Crystal  Space group  Theory  Result
CaSr$_{3}$Te$_{4}$  Cmmm  r²SCAN+rVV10 shifted to the HSE06 gap  refractive index at long wavelengths 2.36; electronic permittivity 5.55; refractive index at 589 nm 2.53; birefringence at long wavelengths 0.001; birefringence at 589 nm 0.001; onset of direct absorption at 1 per μm 3.20 eV
BaMgPt$_{2}$Zn  I-4m2  DFT (r2SCAN)  states at the Fermi level per eV per atom of its element (Ba 5d) 0.41; states at the Fermi level per eV per atom of its element (Pt 5d) 0.18; states at the Fermi level per eV per atom of its element (Zn 3d) 0.007
Mg$_{2}$SSe  R-3m  Boltzmann equation in the hybrid HSE06  share of the lattice thermal conductivity that is tunnelling between modes at 300 K by the Boltzmann equation in HSE06 4.20 %; ratio of the best direction's lattice thermal conductivity to the worst's at 300 K by the Boltzmann equation in HSE06 1.01; lattice thermal conductivity in HSE06 at 300 K in the worst direction 5.00 W/(m K); mean width of the phonons, as a share of their frequency, at 300 K by the Boltzmann equation in HSE06 2.45 %; mean lattice thermal conductivity at 300 K by the Boltzmann equation in HSE06 5.05 W/(m K)
Mo$_{2}$Se$_{3}$Te$_{3}$W  Cm  HSE06+D3  lattice constant a 13.89 Å; lattice constant b 3.380 Å; lattice constant c 10.66 Å; density 8.093 g/cm³; mean distance to the nearest neighbour 2.571 Å; β of the conventional cell 125.3 °